DFT results

MgBCH [Pca21] / r2SCAN / total spin moment: 0.00 μB per formula unit
Fe3Ge2O8 [Cmce] / HSE06 / total spin moment: 0.00 μB per formula unit
Au2HfO5 [P21/c] / r2SCAN / total spin moment: 0.00 μB per formula unit
KCdPuCl6 [P-31c] / r2SCAN+rVV10 / total spin moment: 5.00 μB per formula unit
MgFe2B2 [I4/mmm] / PBEsol (remark: not the ground state) / total spin moment: 2.21 μB per formula unit
Ti7TeO16 [P1] / r2SCAN / total spin moment: 0.00 μB per formula unit
TiCo2InN [P4/mmm] / r2SCAN (remark: another spin order may be lower) / total spin moment: 3.21 μB per formula unit
Sn2SbTe2 [Immm] / r2SCAN / total spin moment: 0.00 μB per formula unit
Y2Cu5Bi [Cmcm] / r2SCAN / total spin moment: 0.00 μB per formula unit
YGaCCl2 [R3m] / rev-vdW-DF2 / total spin moment: 0.00 μB per formula unit
KNaPb2O3 [P2221] / r2SCAN / total spin moment: 0.00 μB per formula unit
SrCuCrAs2 [I-4m2] / r2SCAN / total spin moment: 3.0 μB per formula unit
Cu4SiAs2P6 [P-1] / HSE06 / total spin moment: 0.00 μB per formula unit
Zn4TeCl6 [R3] / r2SCAN+rVV10 / total spin moment: 0.00 μB per formula unit
GeSb2O5 [Pnma] / r2SCAN+rVV10 / total spin moment: 0.00 μB per formula unit
Y5Sn3 [P63/mcm] / vdW-DF2 / total spin moment: 0.00 μB per formula unit
K3SbS4 [I-43m] / r2SCAN / total spin moment: 0.00 μB per formula unit
Sr2HgN [Cmcm] / r2SCAN / total spin moment: 0.00 μB per formula unit
AgTcCl6 [R-3] / r2SCAN+rVV10 / total spin moment: 2.0 μB per formula unit
ZnBeScAlO5 [Pc] / r2SCAN / total spin moment: 0.00 μB per formula unit
KNaSn2Bi2 [P63mc] / r2SCAN / total spin moment: 0.00 μB per formula unit
Ti4GeN2 [Cmcm] / PBEsol / total spin moment: 0.00 μB per formula unit
TaMn2 [P63/mmc] / HSEsol (remark: in its own antiferromagnetic order) / total spin moment: 0.00 μB per formula unit
CdCl2-type NiCl2 [R-3m] / r2SCAN (remark: other calculations of this phase find no net moment) / total spin moment: 2.00 μB per formula unit
Mn2C [Pnnm] / r2SCAN+rVV10 / total spin moment: 5.23 μB per formula unit
Fe4IrGa5 [P4/mmm] / rSCAN (remark: another spin order may be lower) / total spin moment: 7.66 μB per formula unit
TaNbCrFe [P4mm] / HISS / total spin moment: 1.29 μB per formula unit
Ti6Al2O [Fm-3m] / r2SCAN / total spin moment: 0.00 μB per formula unit
IrMn [P4/mmm] / LDA / total spin moment: 0.00 μB per formula unit
Y10FeAl3 [P63/mmc] / PBE / total spin moment: 0.00 μB per formula unit
LuCoH4 [Cmcm] / r2SCAN / total spin moment: 0.00 μB per formula unit
La2CuBi4 [P-4m2] / r2SCAN / total spin moment: 0.00 μB per formula unit